{"compound": "Ni3Pt4Sb", "space_group": "I4/mmm, No. 139", "method": "r2SCAN + spin-orbit coupling", "spin-only saturation magnetization μ₀M_s [T]": 0.31}
{"compound": "LaMn2Si2B", "space_group": "P4/mmm", "method": "r2SCAN + spin-orbit coupling", "spin-only saturation magnetization μ₀M_s [T]": 0.66}
{"compound": "Y2Co3Ru3B4", "space_group": "P2/m, No. 10", "method": "r2SCAN + spin-orbit coupling", "spin-only saturation magnetization μ₀M_s [T]": 0.08}
{"compound": "MgCr2SnSe6", "space_group": "R3", "method": "r2SCAN + spin-orbit coupling", "spin-only saturation magnetization μ₀M_s [T]": 0.32}
{"compound": "TaMnFeAl", "space_group": "F-43m, No. 216", "method": "r2SCAN + spin-orbit coupling", "spin-only saturation magnetization μ₀M_s [T]": 0.99}
{"compound": "NiRh2Ir3", "space_group": "C2/c, No. 15", "method": "r2SCAN + spin-orbit coupling", "spin-only saturation magnetization μ₀M_s [T]": 0.24}
{"compound": "CrHfTe4", "space_group": "P2/m, No. 10", "method": "r2SCAN + spin-orbit coupling", "spin-only saturation magnetization μ₀M_s [T]": 0.18}
{"compound": "CoGa2Se4", "space_group": "P-3m1", "method": "r2SCAN + spin-orbit coupling", "spin-only saturation magnetization μ₀M_s [T]": 0.08}
{"compound": "Co2Pd8Pt", "space_group": "C2/m, No. 12", "method": "r2SCAN + spin-orbit coupling", "spin-only saturation magnetization μ₀M_s [T]": 0.52}
{"compound": "Ta4MnFe3", "space_group": "P4/mmm, No. 123", "method": "r2SCAN + spin-orbit coupling", "spin-only saturation magnetization μ₀M_s [T]": 0.29}
{"compound": "Ti2V3Cr", "space_group": "R-3m, No. 166", "method": "r2SCAN + spin-orbit coupling", "spin-only saturation magnetization μ₀M_s [T]": 0.27}
{"compound": "Ba3V2Se3S4", "space_group": "P63, No. 173", "method": "r2SCAN + spin-orbit coupling", "spin-only saturation magnetization μ₀M_s [T]": 0.07}